Calculated properties

Formula & Space group & Method & Unit cell volume [Å³] & Number of atoms in the cell \\
\hline
Ba2ErNbO6 & Fm-3m & r²SCAN & 596.8 & 40 \\